Simulation summary

We ran Eliashberg theory (on r2SCAN's linear response, with PBEsol's spin-orbit correction) on CaBi3 (space group Pm-3m) and found that its coherence length without defects in r2SCAN, with any correction for spin-orbit coupling is 66 nm, its product of λ and the phonons' mean square energy is 52.8 meV² and its logarithmic mean energy of the phonons that couple in r2SCAN, with any correction for spin-orbit coupling is 4.8 meV.
When ThSn4 (space group P4/mmm) (spin-orbit: if heavy) is calculated with Eliashberg theory (on r2SCAN's linear response, with PBEsol's spin-orbit correction), the coherence length without defects in r2SCAN, with any correction for spin-orbit coupling is 102 nm, the spread of the superconducting gap over the Fermi surface in r2SCAN, with any correction for spin-orbit coupling is 41 % and the product of λ and the phonons' mean square energy is 78 meV².